Simulation summary

Formula & Symmetry & Case & Theory & Result & experiment \\
\hline
α-SnSe & - & shear strain of +6.75% between the [100] and [001] directions & MS2 & hole conductivity effective mass (directional harmonic mean) 0.296 mₑ & unstrained SnSe (orthorhombic, Pnma): hole mass = 0.15 m_e (density-of-states) \\
Zn$_2$Sb$_2$O$_7$ & C2/m, monoclinic & under uniaxial strain of +1.2% in the [001] direction & PBEsol & hole conductivity effective mass (directional harmonic mean) 2.742 mₑ; strain energy E$_s$ 0.130 meV atom⁻¹; applied uniaxial stress (σ > 0 for tension) 0.384 GPa & - \\
Mg$_3$Zn$_2$S$_4$Te & P1, triclinic & - & LDA & hole conductivity effective mass (directional harmonic mean) 0.493 mₑ; energy of mixing ΔE$_{mix}$ (reference states: Zn$_5$S$_4$Te and Mg$_5$S$_4$Te, both in space group I$\bar{4}$) 23.57 meV atom⁻¹ & - \\
Ti$_4$Pt$_4$In$_2$BiSb & I$\bar{4}$, tetragonal & - & vdW-DF3-opt2 & hole conductivity effective mass (directional harmonic mean) 0.764 mₑ & - \\